DFT results

- zirconium orthogermanate (ZrGeO₄) [No. 65]: DFT (r2SCAN) unit-cell volume 133.3 Å³, number of atoms in the cell 12
- AuRbTe [No. 194]: PBEsol+D3(BJ) cell volume V 184.1 Å³, number of formula units Z 2, volume per atom 30.68 Å³
- LaHfC [Pmmn]: optB88-vdW unit cell volume 128.6 Å³, number of atoms in the cell 6
- Ti₂Ge [No. 129]: DFT (r2SCAN) unit cell volume (6 atoms) 98.10 Å³
- Co2PdFe9 [P4/mmm]: EAM (force field) unit cell volume 141.5 Å³, number of formula units Z 1
- ε-tantalum(III) nitride [No. 189]: PET-OMat-S (machine-learned potential) cell volume V 69.33 Å³, number of formula units Z 3
- AlBiSr₂O₆ [No. 148]: DFT (r2SCAN) unit-cell volume (hexagonal axes, Z = 3) 375.9 Å³
- SnCoF₇ [No. 63]: DFT (r2SCAN) unit-cell volume (Z = 4) 482.4 Å³, volume per atom 13.40 Å³
- zirconium disulphide (ZrS₂) [No. 29]: DFT-PBE volume of the unit cell (Z = 4) 243.6 Å³
- Ir₂Os [No. 71]: r2SCAN+rVV10 unit cell volume (Z = 2) 84.06 Å³
- HfTa3Se8 [I-42m]: MACE-MPA-0 (machine-learned potential) unit cell volume (24 atoms) 534.2 Å³
- BeLi₂B [No. 216]: DFT-PBE unit-cell volume 138.2 Å³, number of atoms in the cell 16, volume per atom 8.640 Å³
- In2Al2SbAs3 [Cm]: hybrid DFT (HSE06) volume of the conventional unit cell 432.5 Å³, number of formula units Z 2
- CoNiSi₄ [No. 166]: MACE-MPA-0 (machine-learned potential) volume of the unit cell (hexagonal axes, Z = 3) 236.5 Å³, volume per atom 13.14 Å³
- half-Heusler RhScTe: SCAN+rVV10 unit cell volume 241.4 Å³, number of atoms in the cell 12
- cubic CsPbBr3 [Pm-3m]: DFT (r2SCAN) volume of the conventional unit cell 208.9 Å³, number of formula units Z 1
- PbCu2O2 [C2/c]: r2SCAN+rVV10 unit-cell volume (Z = 4) 292.6 Å³, volume per atom 14.63 Å³
- BeZnTe₂ [No. 122]: DFT (r2SCAN) cell volume V 406.9 Å³, number of formula units Z 4
- Sc2RuAl3 [P63/mmc]: DFT (r2SCAN) unit cell volume (12 atoms) 205.8 Å³
- PtSbTe [No. 31]: N12 volume of the unit cell 146.1 Å³, number of atoms in the cell 6
- Ti3MoRh2 [P4/mmm]: DFT (r2SCAN) unit cell volume 90.22 Å³, number of atoms in the cell 6
- defect chalcopyrite mercury indium selenide: HSE06+D3 cell volume V 384.6 Å³, number of formula units Z 2
- Ga₂AgNb [No. 123]: DFT (LDA) cell volume V (4 atoms) 61.62 Å³
- ordered ReS₁.₅Te₀.₅ [No. 156]: PBE+D3(BJ) cell volume 111.8 Å³, number of atoms in the cell 6
- L12 trinickel aluminide: r2SCAN+rVV10 volume of the conventional unit cell 43.48 Å³, number of formula units Z 1
- Al2Sn2O7 [Fd-3m]: DFT (r2SCAN) volume of the unit cell (88 atoms) 878.2 Å³, volume per atom 9.980 Å³
- Sc2Au2CdCu [I4/mmm]: PET-MAD-S 1.6 (machine-learned potential) unit-cell volume 436.5 Å³, number of formula units Z 4
- AlBP2 [P-4m2]: PET-OMat-S (machine-learned potential) unit cell volume (Z = 2) 127.8 Å³
- La3O8 [P-31m]: SevenNet-l3i5 (machine-learned potential) unit cell volume 204.7 Å³, number of formula units Z 1, volume per atom 18.61 Å³
- MnSO4 [Cmcm]: r2SCAN+U unit cell volume 279.4 Å³, number of formula units Z 4
- Pt₃La₃As₄ [No. 220]: DFT-PBEsol unit cell volume 872.8 Å³, number of formula units Z 4
- AlB2-type vanadium diboride [No. 191]: DFT-PBEsol unit-cell volume (Z = 1) 22.98 Å³, volume per atom 7.661 Å³